DFT results

NaNCO (R3m) was studied in PET-OMat-S (machine-learned potential), where its unit cell volume (hexagonal axes) equals 177.7 Å³ and its number of atoms in the cell equals 12.
Within DFT (PBEsol), orthorhombic HfW$_2$TiO$_8$ (Cmmm) is found to have a unit cell volume of 270.4 Å³ and a number of formula units Z of 2.
Within PET-OMAD-S (machine-learned potential), hexagonal CaHgSb (P$\bar{6}$2m) is found to have a unit cell volume (9 atoms) of 241.2 Å³.
orthorhombic La$_5$Cu$_6$O$_4$S$_7$ (Imma) was studied in DFT (r2SCAN), where its unit cell volume (88 atoms) equals 1554 Å³.
Within SCAN+rVV10, 3R-TaS$_2$ is found to have a unit cell volume (hexagonal axes, 9 atoms) of 175.7 Å³.
triclinic InPS$_3$Se (P1) was studied in DFT (PBEsol), where its unit cell volume equals 148.6 Å³ and its number of formula units Z equals 1.
orthorhombic Nb$_2$IrCo$_5$ (Amm2) was studied in PET-OMat-S (machine-learned potential), where its unit cell volume equals 202.9 Å³ and its number of formula units Z equals 2.
Within DFT (r2SCAN), tetragonal MgTaOs$_2$ (P4/mmm) is found to have a unit cell volume (Z = 1) of 61.80 Å³.
Within DFT (r2SCAN), orthorhombic Ba$_2$PdO$_3$ (Immm) is found to have a unit cell volume (12 atoms) of 210.1 Å³.
monoclinic CsMo$_2$Cl$_7$ (P2$_1$/m) was studied in DFT (r2SCAN), where its unit cell volume equals 553.4 Å³, its number of atoms in the cell equals 20 and its volume per atom equals 27.67 Å³.
monoclinic Hf$_2$CoSb (P2$_1$/m) was studied in DFT (r2SCAN), where its unit cell volume (8 atoms) equals 154.6 Å³.
Within MACE-MPA-0 (machine-learned potential), cubic Sr$_4$O$_3$ (P$\bar{4}$3m) is found to have a unit cell volume (7 atoms) of 195.0 Å³.
CaIn2Bi (C2/m) was studied in r2SCAN+SOC, where its unit cell volume equals 225.4 Å³ and its number of atoms in the cell equals 8.
monoclinic Ta$_4$C$_3$ (C2/m) was studied in DFT (r2SCAN), where its unit cell volume equals 172.6 Å³ and its number of atoms in the cell equals 14.
orthorhombic Ca$_3$Ni$_2$P$_3$ (Cmcm) was studied in DFT (r2SCAN), where its unit cell volume (32 atoms) equals 591.7 Å³.
PtCu2Al (R-3m) was studied in DFT (PBE), where its unit cell volume (hexagonal axes) equals 321.1 Å³ and its number of formula units Z equals 6.
Ba2NBr (R-3m) was studied in r2SCAN+rVV10, where its unit cell volume (hexagonal axes) equals 345.4 Å³ and its number of atoms in the cell equals 12.
rhombohedral Y$_2$SbTe (R3m) was studied in rSCAN, where its unit cell volume (hexagonal axes) equals 360.2 Å³ and its number of formula units Z equals 3.
Within DFT (LDA), monoclinic Ge$_4$N$_4$OS (Cm) is found to have a unit cell volume of 284.9 Å³ and a number of atoms in the cell of 20.
monoclinic La$_2$Ir$_2$Al$_3$ (C2/m) was studied in optB88-vdW, where its unit cell volume (14 atoms) equals 298.5 Å³.
tetragonal TiNiPt$_5$ (P4/mmm) was studied in hybrid DFT (HSE06), where its unit cell volume equals 108.9 Å³ and its number of formula units Z equals 1.
Within r2SCAN+rVV10, triclinic Sr$_3$OI$_3$Cl (P$\bar{1}$) is found to have a unit cell volume of 539.8 Å³ and a number of formula units Z of 2.
GeP (R-3m) was studied in r2SCAN+D3(BJ), where its unit cell volume (hexagonal axes) equals 260.4 Å³ and its number of formula units Z equals 6.
Within DFT (r2SCAN), La2Pd4GaAs3 (P-4m2) is found to have a unit cell volume of 195.1 Å³ and a number of atoms in the cell of 10.